Fe3Co (Immm) by r²SCAN -> V/N 11 Å^3/atom
AlGaSr (P-6m2, No. 187) by r²SCAN -> formation energy -0.5 eV per atom
BaMnFeAs2 (I-4m2) by r²SCAN -> As quadrupolar coupling constant CQ (absolute value) 39.0 MHz, highest-frequency As NQR line 21.5 MHz
Ta2Te3 (P2_1/m, No. 11) by r2SCAN+D3(BJ) -> mean interlayer distance 7.064 Å
SrBiAs (Cmcm), (001) surface, 4.3 Å film by GGA-PBEsol -> work function φ 3.8 eV
Mo2O12P3Sr (P-1, No. 2) by r2SCAN+U -> dω/dP of the highest-frequency phonon -0.6 cm-1/GPa, mode Grüneisen parameter γ(ω_max) -0.03, B0 51 GPa
Cu6Mg2P5 (I4/mmm, No. 139) by r²SCAN -> shortest P–P bond length 2.20 Å, first-neighbor distance r(Cu–P) 2.31 Å, first-neighbor distance r(Mg–P) 2.92 Å
CdFrI3 (Pm-3m, No. 221) by PET-MAD-S 1.6 (machine-learned potential) -> bulk modulus B 21 GPa
FeInS7Y3 (P6_3, No. 173) by HSE06 -> calculated band gap 3.0 eV
InMnPt2 (I4/mmm, No. 139) by r²SCAN -> absorptive part ε2 of the interband dielectric function averaged from 800 to 2500 nm 20
Sc2Pd3Zn2 (C2/m) by r²SCAN -> formation energy -0.7 eV per atom
Mg2PtRh (P4/mmm, No. 123) by r²SCAN -> average atomic basin volume of magnesium from Bader analysis 5.1 Å^3, average atomic basin volume of rhodium from Bader analysis 24.1 Å^3, average atomic basin volume of platinum from Bader analysis 25.8 Å^3
AsIrO6Zn (P-31c, No. 163) by r²SCAN -> Fermi-level DOS projected onto Zn 3d orbitals (per eV per Zn atom) 0.005, Fermi-level DOS projected onto Ir 5d orbitals (per eV per Ir atom) 0.40, Fermi-level DOS projected onto As 4s orbitals (per eV per As atom) 0.013, Fermi-level DOS projected onto As 4p orbitals (per eV per As atom) 0.006, Fermi-level DOS projected onto O 2p orbitals (per eV per O atom) 0.062
Bi2CaO6Zr (R3, No. 146) by r²SCAN (remark: signs depend on the cell's orientation) -> second-harmonic generation coefficient d31 6.58 pm/V, second-harmonic generation coefficient d33 6.30 pm/V, second-harmonic generation coefficient d11 2.67 pm/V, second-harmonic generation coefficient d22 1.75 pm/V
Fe2PtW (P4/mmm, No. 123) by r²SCAN -> average spin moment ms per Fe site including the moments it induces 1.92 μB
RhScSi2 (Pnma, No. 62), hole carriers by HSE06 with spin–orbit coupling -> Seebeck coefficient α for a doping density of 1e+18/cm³ at 600 K 3 μV/K, Seebeck coefficient α for a doping density of 1e+19/cm³ at 600 K 3 μV/K, Seebeck coefficient α for a doping density of 1e+20/cm³ at 600 K 3 μV/K, Seebeck coefficient α for a doping density of 1e+21/cm³ at 600 K 7 μV/K
C2H4N2S2 (P2_1/c, No. 14) by vdW-DF2 -> hole effective mass (harmonic mean over directions) 1.609 m_0
Ca6Se8Zr (Fm-3m, No. 225), at 1 gigapascals by GGA-PBEsol -> lowest Γ-point phonon frequency excluding acoustic modes (imaginary reported as negative) 73.25 1/cm, mean high-frequency relative permittivity 6.321, zero-frequency electronic refractive index (directional average) 2.514, ne − no 0.000
Al4Ru5Ta (P-1, No. 2), neutral Al-on-Ru antisite defect (AlRu) (next to 6 Al, 6 Ru and 2 Ta), supercell of 30 atoms by r2SCAN+SOC -> D(E) averaged from about 0.4 eV below to about 0.4 eV above EF 0.387 states/eV per atom
CrO4V (P2/c, No. 13) by r2SCAN+U -> conduction-band density-of-states effective mass 1.5 m_0, NC (300 K) 4.5e+19 per cm³, energy separation to the next conduction band of the same spin 0.08 eV, effective mass of holes 5.1 m_0, valence band DOS mass 11 m_0, VB effective density of states at 300 K 8.6e+20 per cm³
K3B6O10Br (R3m) by r²SCAN -> Bader partial charge averaged over K sites 0.87 e, Bader partial charge averaged over B sites 2.43 e, Bader partial charge averaged over O sites -1.64 e, Bader partial charge averaged over Br sites -0.81 e
AgCa2Mg3 (P6_3/mmc, No. 194) by r²SCAN -> real permittivity ε′ at 633 nm -16, Im(ε) at 633 nm 7.1
Al4O7Sr (Pmn2_1, No. 31), hole carriers by r2SCAN with spin–orbit coupling (remark: The holes are so heavy that they may hop rather than move in bands, which the calculation assumes) -> largest ratio of power factor to scattering time at 300 K 6.5 ×10¹⁰ W/(m K² s), largest ratio of power factor to scattering time at 600 K 7.9 ×10¹⁰ W/(m K² s), largest ratio of power factor to scattering time at 900 K 8.5 ×10¹⁰ W/(m K² s)
beta-La2O6W (P2_12_12_1, No. 19), Nb at the W position (NbW), site 4a: 0.05 0.73 0.82 by r2SCAN with HSE06 band edges -> N_unpaired (q = +3) 0.00, N_unpaired (q = +2) 1, N_unpaired (q = +1) 0.00, N_unpaired (q = -1) 0.00